compound, space group, theory, result
monoclinic Ca2Cd3Se4Te, Cm, DFT (r2SCAN), volume of the unit cell 509.4 Å³; number of formula units Z 2
AgCdAlTe3, C2221, DFT (r2SCAN), volume of the unit cell (Z = 4) 771.8 Å³; volume per atom 32.16 Å³
orthorhombic Na2LiSbSe3, P212121, r2SCAN+rVV10, volume of the unit cell 713.4 Å³; number of formula units Z 4
trigonal ordered Sn0.25Ge0.5625Si0.1875, P3m1, DFT (r2SCAN), volume of the unit cell 402.5 Å³; number of atoms in the cell 16
orthorhombic MgPdSn, Pnma, DFT (r2SCAN), volume of the unit cell (Z = 4) 249.5 Å³; volume per atom 20.79 Å³
La2CoO4, Ibam, r2SCAN+U, volume of the unit cell (28 atoms) 544.0 Å³
CrB-type scandium monosilicide, -, r2SCAN+rVV10, volume of the unit cell 143.8 Å³; number of atoms in the cell 8; volume per atom 17.97 Å³
FePd4Ag2, R-3m, DFT (r2SCAN), volume of the unit cell (hexagonal axes) 319.4 Å³; number of formula units Z 3
rhombohedral YBiSc2S6, R3, DFT (r2SCAN), "volume of the unit cell (hexagonal axes, Z = 3) 704.1 Å³"
tetragonal MgCdSe2, I-42d, DFT (r2SCAN), volume of the unit cell 440.1 Å³; number of formula units Z 4
tetragonal MgHgS2, I-42d, AM05, volume of the unit cell 391.0 Å³; number of formula units Z 4
trigonal NbTiAlC, P3m1, DFT (PBEsol), volume of the unit cell (16 atoms) 222.9 Å³; volume per atom 13.93 Å³
tetragonal AgCuCdSnSe4, I-4, hybrid DFT (HSE06), volume of the unit cell 423.8 Å³; number of atoms in the cell 16; volume per atom 26.49 Å³
monoclinic NaLiMnI2Br2, C2, DFT (r2SCAN), volume of the unit cell (Z = 2) 473.8 Å³
tetragonal RbCuC2, P42/mmc, r2SCAN+rVV10, volume of the unit cell (8 atoms) 193.3 Å³
tetragonal Sb3O4Br, P4/mmm, DFT (LDA), volume of the unit cell (8 atoms) 126.5 Å³; volume per atom 15.81 Å³
FeCoS2, P-4m2, rVV10, volume of the unit cell 64.77 Å³; number of formula units Z 1; volume per atom 16.19 Å³
monoclinic LiYCSe, C2/m, r2SCAN+rVV10, volume of the unit cell 279.8 Å³; number of formula units Z 4; volume per atom 17.49 Å³
rhombohedral Cs8AuTl6In5, R-3, r2SCAN+rVV10, volume of the unit cell (hexagonal axes) 5168 Å³; number of atoms in the cell 120; volume per atom 43.07 Å³
trigonal KBiCdBr6, P-31c, r2SCAN+rVV10, volume of the unit cell 628.7 Å³; number of formula units Z 2; volume per atom 34.93 Å³
tetragonal V5SiC2, I4/mcm, DFT (PBEsol), volume of the unit cell (32 atoms) 333.4 Å³; volume per atom 10.42 Å³
tetragonal La2Pt3ZnSn4, P-4m2, DFT (r2SCAN), volume of the unit cell (10 atoms) 227.6 Å³; volume per atom 22.76 Å³
inverse spinel cobalt gallate, Imma, LAK, volume of the unit cell (28 atoms) 295.4 Å³
Ga4P3N, P-43m, DFT (PBEsol), volume of the unit cell 140.9 Å³; number of atoms in the cell 8; volume per atom 17.61 Å³
rhombohedral Li8PaO6, R-3, r2SCAN+rVV10, "volume of the unit cell (hexagonal axes, Z = 3) 438.8 Å³; volume per atom 9.750 Å³"
tetragonal Ta3TiO8, I-42m, SevenNet-l3i5 (machine-learned potential), volume of the unit cell 255.5 Å³; number of formula units Z 2
Zr6MnSnPb, P-6, DFT (PBEsol), volume of the unit cell (Z = 1) 189.5 Å³
hexagonal WRu3, P63/mmc, DFT (PBEsol), volume of the unit cell (8 atoms) 111.1 Å³
tetragonal PbCdH4, P4/mmm, DFT (PBE), volume of the unit cell 76.54 Å³; number of atoms in the cell 6
trigonal RbLiMnO2, P3m1, DFT (r2SCAN), volume of the unit cell 70.40 Å³; number of atoms in the cell 5; volume per atom 14.08 Å³
cubic Rb3Ag4F12, Im-3m, DFT (r2SCAN), volume of the unit cell 630.8 Å³; number of formula units Z 2
orthorhombic Al7P3As3Sb, Imm2, PET-OMAD-S (machine-learned potential), volume of the unit cell 631.9 Å³; number of atoms in the cell 28